With r2SCAN + spin-orbit coupling, we obtain for tetragonal thallium monosulfide (I4/mcm) (remark: The undoped crystal's own electrons and holes change the coefficient by 10 μV/K or more up to 10¹⁸ per cm³ at 600 K and up to 10¹⁹ at 900 K, and the second set's often at heavier doping and lower temperature too. Those values, of which some even have their sign reversed, hang on the gap, and on giving electrons and holes the same relaxation time. r2SCAN usually makes a gap too narrow. HSE06 gives these bands a gap of 1.04 eV) a thermoelectric power of the undoped crystal at 300 K with density-of-states scattering of 58 μV K⁻¹, a thermoelectric power of the undoped crystal at 600 K with density-of-states scattering of 58 μV K⁻¹ and a thermoelectric power of the undoped crystal at 900 K with density-of-states scattering of 67 μV K⁻¹. With DFT (r2SCAN), we obtain for BiY3O7 (P-1) a max. polar LO freq. of 665 cm-1.